* LaCrO4F in Pnma: a learned potential, harmonic, on a structure that the potential relaxed and DFT didn't ratio of the lowest phonon gap's upper edge to its lower (1 if there is no gap) by a learned potential 1.18, zero-point energy by a learned potential 66.3 meV per atom, vibrational entropy at 298 K by a learned potential 168.7 J/(mol K)